ZrTi3N4 in Pmmm
functional: r²SCAN
volume of the conventional unit cell: 81.63 Å³
number of formula units Z: 1

Mg₂PdIn in P4/mmm
functional: vdW-DF3-opt1
volume of the conventional unit cell (4 atoms): 73.13 Å³

pyrophanite (MnTiO3) in R-3
functional: PET-OMat-S (machine-learned potential)
remark: not the ground state
volume of the conventional unit cell (hexagonal axes, 30 atoms): 338.4 Å³

InGaO₃ in P6₁
functional: GGA-PBEsol
volume of the conventional unit cell: 474.4 Å³
number of atoms in the cell: 30
volume per atom: 15.81 Å³

Ru₄Pd₄Ni in I4/mmm
functional: r²SCAN
volume of the conventional unit cell: 250.9 Å³
number of atoms in the cell: 18

LiTlS in P3m1
functional: r2SCAN+D4
volume of the conventional unit cell (3 atoms): 71.35 Å³

Mg₂PbGeO₄ in Cm
functional: GGA-PBEsol
volume of the conventional unit cell: 210.0 Å³
number of atoms in the cell: 16
volume per atom: 13.13 Å³

Ca₃Ce₂ThP₆ in C2/m
functional: r2SCAN+rVV10
volume of the conventional unit cell: 595.2 Å³
number of atoms in the cell: 24

NiMn₂(BO₃)₂ in Pnn2
functional: r2SCAN+U
volume of the conventional unit cell: 219.6 Å³
number of atoms in the cell: 22

GdOsB₂ in Pnma
functional: PBE+U
volume of the conventional unit cell (Z = 4): 205.1 Å³

Ni₂Sb in C2/m
functional: revTPSS
volume of the conventional unit cell: 527.0 Å³
number of atoms in the cell: 36
volume per atom: 14.64 Å³

LiBiTi₂O₆ in P4/mmm
functional: SevenNet-0+D3(BJ) (machine-learned potential)
volume of the conventional unit cell: 115.4 Å³
number of formula units Z: 1

Pr₂Mn₃Sb₃O₁₄ in C2/m
functional: PBE+U
volume of the conventional unit cell: 568.9 Å³
number of atoms in the cell: 44

BaMgBiCl in P4/nmm
functional: RPBE
volume of the conventional unit cell (8 atoms): 304.0 Å³

La₂FeS₄ in P2₁/c
functional: r2SCAN+rVV10
volume of the conventional unit cell (28 atoms): 665.8 Å³

KP₁₅ in P-1
functional: r2SCAN+rVV10
volume of the conventional unit cell: 731.8 Å³
number of atoms in the cell: 32